[r2SCAN] cubic CoGa2O4 [Fd-3m]: formation energy = -1.84 eV atom⁻¹
[PBEsol] rhombohedral Cu6Al [R-3]: formation energy = -0.04 eV atom⁻¹
[r2SCAN] tetragonal Sc5Rh4Sn [P4/mmm]: formation energy = -0.96 eV atom⁻¹
[r2SCAN] cubic Mg6SnO8 [Fm-3m]: formation energy = -2.69 eV atom⁻¹
[r²SCAN+U] rhombohedral Ni2Fe3Sn(PO4)6 [R3]: formation energy = -2.10 eV atom⁻¹
[r2SCAN] monoclinic Ba3Pt4Zn7 [C2/m]: formation energy = -0.58 eV atom⁻¹
[r²SCAN+rVV10] PaSbSe4 [C2/m]: formation energy = -0.97 eV atom⁻¹
[PBEsol] orthorhombic K2Cu2SSe [Amm2]: formation energy = -0.68 eV atom⁻¹
[r2SCAN] orthorhombic ScZnInSn [Pmmm]: formation energy = -0.34 eV atom⁻¹
[r2SCAN] tetragonal HfNbRuZn [I4/mmm]: formation energy = -0.27 eV atom⁻¹
[r2SCAN] monoclinic K2NaPaO4 [P2/m]: formation energy = -2.69 eV atom⁻¹
[vdW-DF-cx] orthorhombic Ti5VIr6 [Immm] (remark: doubtful: it includes the strain energy of another functional's geometry): formation energy = -0.86 eV atom⁻¹
[r2SCAN] orthorhombic Cd2Gd2NiPtGe4 [C222]: formation energy = -0.50 eV atom⁻¹
[r2SCAN] Ca3Ga2Ge3 [Cmcm]: formation energy = -0.57 eV atom⁻¹
[WC] orthorhombic TaWMo2P4 [Amm2] (remark: doubtful: it includes the strain energy of another functional's geometry): formation energy = -0.74 eV atom⁻¹
[r2SCAN] Ti4CdAu [P4/mmm], 1 + 1 superlattice: formation energy = -0.23 eV atom⁻¹
[r²SCAN+rVV10] trigonal NaLiTcBr6 [P-31c]: formation energy = -1.10 eV atom⁻¹
[PET-MAD-S 1.6 (machine-learned potential)] Ti3Ta3Al2C4 [P3m1]: formation energy = -0.83 eV atom⁻¹
[r2SCAN] orthorhombic Mn6CoOs [Cmmm]: formation energy = -0.11 eV atom⁻¹
[r2SCAN] tetragonal Zn5Ga3 [P4/mmm]: formation energy = 0.08 eV atom⁻¹
[MACE-MPA-0+D3(BJ) (machine-learned potential)] rhombohedral LaAlO3 [R-3c]: formation energy = -3.58 eV atom⁻¹ [experiment: formation enthalpy -3588 kJ/mol for La2Al2O6, or -3.7185 eV/atom (298 K)]
[r²SCAN+rVV10] C14H12O6S3 [C2/c]: formation energy = -0.29 eV atom⁻¹
[r2SCAN] hexagonal Ba3Ag3Au2 [P-62m]: formation energy = -0.48 eV atom⁻¹
[r2SCAN] CoScTe [F-43m]: formation energy = -0.77 eV atom⁻¹
[r2SCAN] monoclinic Rh6VO4(PO4)5 [C2]: formation energy = -1.73 eV atom⁻¹
[r2SCAN] trigonal Na2BeGeSb2 [P3m1]: formation energy = -0.25 eV atom⁻¹
[r2SCAN] NpCm2N4 [Pbam]: formation energy = -1.56 eV atom⁻¹
[PBE+D3] orthorhombic TiOBr [Pmmn]: formation energy = -2.13 eV atom⁻¹
[r2SCAN] Ni9ZnSn2 [P4/mmm] (remark: doubtful: it includes the strain energy of another functional's geometry): formation energy = -0.12 eV atom⁻¹
[rMS-RPBEl] Cs3Au2Cl2Br3 [I4/mmm]: formation energy = -0.99 eV atom⁻¹
[r²SCAN+rVV10] monoclinic Ni3Ga2Sb4 [P21/m]: formation energy = -0.24 eV atom⁻¹
[r²SCAN+U] trigonal PbCrAsO6 [P312]: formation energy = -1.57 eV atom⁻¹